First-principles data

Crystal  Space group  Functional  Result
IrPdSi (iridium palladium silicide)  F-43m  r²SCAN  magnetization M 0.0 μB/atom
HgFePuO6 (mercury iron plutonium oxide)  P-31c  r²SCAN+U  DOS effective mass m_d* of the conduction band 1.2 m₀; conduction band effective density of states N_c at room temperature 3.4e+19 per cm³; ΔE to next CB (same spin) 0.10 eV; spin splitting between the conduction band edges 0.24 eV; hole effective mass 7.8 m₀; effective hole mass for density of states calculations 12 m₀